CaMgPt2O6 (C2/m), temperature: 300
functional: Boltzmann equation in PET-MAD, on a structure that the potential relaxed and DFT didn't
mean lattice thermal conductivity κL at 300 K (BTE, machine learning potential): 13.86 W m⁻¹ K⁻¹
largest principal value of the lattice thermal conductivity tensor at 300 K (machine learning interatomic potential, phonon BTE): 18.85 W m⁻¹ K⁻¹
lattice thermal conductivity along the least conductive direction at 300 K (BTE, machine-learned potential): 4.30 W m⁻¹ K⁻¹
MLIP-based Boltzmann-transport lattice thermal conductivity anisotropy (highest/lowest direction) at 300 K: 4.39
average lattice thermal conductivity without isotope scattering at 300 K from the Boltzmann transport equation with a machine-learned interatomic potential: 14.02 W m⁻¹ K⁻¹
mean relative phonon linewidth at 300 K (BTE, machine-learning potential): 1.1 %

LiZnPS4 (I-4), external pressure of 4.5 GPa
functional: PBEsol
lowest zone-center optical phonon frequency (negative if imaginary): 84.53 cm-1
Tr(κL)/3 at 300 K: 3.488 W m⁻¹ K⁻¹
κ_lat ⊥ c at 300 K: 3.228 W m⁻¹ K⁻¹
κph ∥ c at 300 K: 4.008 W m⁻¹ K⁻¹
isotropic average of the lattice thermal conductivity tensor at 300 K in the absence of isotopic disorder: 3.509 W m⁻¹ K⁻¹

LaCdSbO (P4/nmm)
functional: r2SCAN
cell volume per atom: 23 Å^3/atom

Na2O2 (P-62m)
functional: r2SCAN+rVV10 with independent particles and HSE06's gap, at 589 nm
birefringence Δn at 589 nm for a photon energy below the direct gap: 0.221
refractive index n at 589 nm (below the direct band gap): 1.54

RhSiS (P21/c)
functional: r2SCAN
E_form: -0.6 eV per atom

Li4Mn2As3 (Imm2)
functional: r2SCAN
E_form: -0.7 eV per atom

PaAuZn (P63/mmc)
functional: r2SCAN
E_form: -0.4 eV per atom

YIr2BeB (Fdd2)
functional: PBE
theoretical density: 10.67 g cm⁻³
cohesive energy (E_coh): 6.46 eV per atom
DOS at the Fermi level: 0.21 per eV per atom